{"formula": "Sn2Cd6S7Se", "sg": "P3m1", "xc": "PBEsol", "E_onset (α = 10 μm⁻¹) [eV]": 1.640, "optical reflectivity at a wavelength of 589 nm [%]": 21.82, "index of refraction at 589 nm": 2.667, "imaginary part of the refractive index at 589 nm": 0.445, "index of refraction at 193 nm": 2.054, "imaginary part of the refractive index at 193 nm": 1.655}
{"formula": "trigonal Al₆NP₄As", "sg": "#156", "case": "at 6 GPa", "xc": "MS1", "E_onset (α = 10 μm⁻¹) [eV]": 3.827, "optical reflectivity at a wavelength of 589 nm [%]": 23.89, "index of refraction at 589 nm": 2.911, "imaginary part of the refractive index at 589 nm": 0.067, "index of refraction at 193 nm": 2.057, "imaginary part of the refractive index at 193 nm": 2.764}
{"formula": "Ac2HfN2S2", "sg": "I4/mmm", "xc": "WC", "E_onset (α = 10 μm⁻¹) [eV]": 2.596, "optical reflectivity at a wavelength of 589 nm [%]": 27.62, "index of refraction at 589 nm": 3.193, "imaginary part of the refractive index at 589 nm": 0.253, "index of refraction at 193 nm": 2.345, "imaginary part of the refractive index at 193 nm": 1.991}